Calculated properties

At the r²SCAN level, rhombohedral Au2C3Ti5 in R-3m shows a Ti-3d N(E_F) per eV per Ti atom of 1.02, an Au-5d N(E_F) per eV per Au atom of 0.10 and a C-2p N(E_F) per eV per C atom of 0.10.
According to r²SCAN, cubic Ga5O8Zn in F-43m has a shear modulus G of 71 GPa and an E of 189 GPa.
At the r2SCAN+rVV10 with HSE06 band edges level, Fm-3m RbI(100) on I41/a CaWO4(001) shows a valence-band edge of RbI above that of CaWO4 of 2.07 eV and a conduction-band edge of RbI above that of CaWO4 of 1.09 eV.
According to MS2, tetragonal Pb2Pd2Sr in P4/nmm has a D(E) averaged from about 0.2 eV below to about 0.2 eV above E_F of 0.549 states/eV per atom.
At the r2SCAN shifted to the HSE06 gap level, O3-NaO2Rh in R-3m shows a long-wavelength refractive index of 2.29, a high-frequency relative permittivity of 5.26, an index of refraction at 589 nm of 2.40, an optical anisotropy Δn in the long-wavelength limit of 0.334, a birefringence at a wavelength of 589 nm of 0.392 and a ν_d of 15.
According to r²SCAN, cubic Ni6Sc12Te in Im-3 has a formation energy from the elements of -0.4 eV atom⁻¹.
According to r²SCAN, a self-trapped electron polaron in monoclinic ordered BeSiAs1.5P0.5 in C2 (remark: no self-trapped carrier was found) has a polaron self-trapping energy of 0.00 eV.
At the r²SCAN level, cubic FeNbRu2 in Fm-3m shows an imaginary part of the interband dielectric function at 0.5 eV of 40, an imaginary part of the interband dielectric function at 0.75 eV of 39, an imaginary part of the interband dielectric function at 1 eV of 31, an imaginary part of the interband dielectric function at 1.25 eV of 35, an imaginary part of the interband dielectric function at 1.5 eV of 45 and an imaginary part of the interband dielectric function at 2 eV of 23.
At the a dielectric-dependent hybrid + SOC level, the NaTaO3/KTaO3 interface (substrate: SrTiO3(001)) (remark: this method failed a lab check: barrier for electrons) shows a conduction-band edge of KTaO3 above that of NaTaO3 of -0.478 eV.
According to r²SCAN, Li3Mg2AuO6 in C2/m has an electron DOS mass m_de of 3.3 m₀, an effective DOS N_c (T = 300 K) of 1.5e+20 per cm³, an energy separation between the two lowest conduction bands of 0.21 eV, a hole effective mass of 2.6 m₀, a DOS effective mass m*_DOS (holes) of 5.8 m₀ and an effective density of states at the valence band edge at room temperature of 3.5e+20 per cm³.
According to HSE06, the Sn–Si complex (Sn(C)–Si(C)) in cubic diamond (C) (remark: Si_C–Sn_C(-2) may not be converged) has a (2-/0) thermodynamic transition level above the valence band edge of 4.56 eV and a (2-/0) thermodynamic transition level below the conduction band edge of 0.74 eV.
At the r2SCAN+rVV10 with HSE06 band edges level, Al on Ti's site in Ba2TiS4 in Pnma (in the growth that favours it most) (remark: further charges may be stable) shows a midgap formation energy of 0.02 eV.